{"compound": "Al3SnGeSb3", "space_group": "R3m", "system": "temperature: 300, mass of: Ge, mass: 28.1", "method": "Boltzmann equation in r2SCAN+rVV10, with Ge's mass set to 28.1", "mean lattice thermal conductivity at 300 K by the Boltzmann equation in r2SCAN, with one element's mass changed [W/(m K)]": 43.49, "lattice thermal conductivity in its best direction at 300 K by the Boltzmann equation in r2SCAN, with one element's mass changed [W/(m K)]": 46.93, "lattice thermal conductivity in its worst direction at 300 K by the Boltzmann equation in r2SCAN, with one element's mass changed [W/(m K)]": 36.62, "ratio of the best direction's lattice thermal conductivity to the worst's at 300 K by the Boltzmann equation in r2SCAN, with one element's mass changed": 1.28, "mean lattice thermal conductivity with one isotope of each element at 300 K by the Boltzmann equation in r2SCAN, with one element's mass changed [W/(m K)]": 46.51, "mean width of the phonons, as a share of their frequency, at 300 K by the Boltzmann equation in r2SCAN, with one element's mass changed [%]": 0.20}
{"compound": "B4As3P", "space_group": "P-43m, No. 215", "system": "temperature: 300, mass of: B, mass: 24.0", "method": "Boltzmann equation in r2SCAN, with B's mass set to 24", "mean lattice thermal conductivity at 300 K by the Boltzmann equation in r2SCAN, with one element's mass changed [W/(m K)]": 169.81, "lattice thermal conductivity in its best direction at 300 K by the Boltzmann equation in r2SCAN, with one element's mass changed [W/(m K)]": 169.81, "lattice thermal conductivity in its worst direction at 300 K by the Boltzmann equation in r2SCAN, with one element's mass changed [W/(m K)]": 169.81, "ratio of the best direction's lattice thermal conductivity to the worst's at 300 K by the Boltzmann equation in r2SCAN, with one element's mass changed": 1.00, "mean lattice thermal conductivity with one isotope of each element at 300 K by the Boltzmann equation in r2SCAN, with one element's mass changed [W/(m K)]": 183.34, "mean width of the phonons, as a share of their frequency, at 300 K by the Boltzmann equation in r2SCAN, with one element's mass changed [%]": 0.14}
{"compound": "CaAu2O4", "space_group": "I41/a", "system": "temperature: 300, mass of: Au, mass: 40.0", "method": "Boltzmann equation in r2SCAN, with Au's mass set to 40", "mean lattice thermal conductivity at 300 K by the Boltzmann equation in r2SCAN, with one element's mass changed [W/(m K)]": 12.90, "lattice thermal conductivity in its best direction at 300 K by the Boltzmann equation in r2SCAN, with one element's mass changed [W/(m K)]": 13.70, "lattice thermal conductivity in its worst direction at 300 K by the Boltzmann equation in r2SCAN, with one element's mass changed [W/(m K)]": 12.50, "ratio of the best direction's lattice thermal conductivity to the worst's at 300 K by the Boltzmann equation in r2SCAN, with one element's mass changed": 1.10, "mean lattice thermal conductivity with one isotope of each element at 300 K by the Boltzmann equation in r2SCAN, with one element's mass changed [W/(m K)]": 12.97, "mean width of the phonons, as a share of their frequency, at 300 K by the Boltzmann equation in r2SCAN, with one element's mass changed [%]": 1.10}
{"compound": "MgGa2GeN4", "space_group": "Pmn21, No. 31", "system": "temperature: 300, mass of: Mg, mass: 70.0", "method": "Boltzmann equation in r2SCAN+rVV10, with Mg's mass set to 70", "mean lattice thermal conductivity at 300 K by the Boltzmann equation in r2SCAN, with one element's mass changed [W/(m K)]": 85.23, "lattice thermal conductivity in its best direction at 300 K by the Boltzmann equation in r2SCAN, with one element's mass changed [W/(m K)]": 87.20, "lattice thermal conductivity in its worst direction at 300 K by the Boltzmann equation in r2SCAN, with one element's mass changed [W/(m K)]": 84.15, "ratio of the best direction's lattice thermal conductivity to the worst's at 300 K by the Boltzmann equation in r2SCAN, with one element's mass changed": 1.04, "mean lattice thermal conductivity with one isotope of each element at 300 K by the Boltzmann equation in r2SCAN, with one element's mass changed [W/(m K)]": 96.96, "mean width of the phonons, as a share of their frequency, at 300 K by the Boltzmann equation in r2SCAN, with one element's mass changed [%]": 0.37}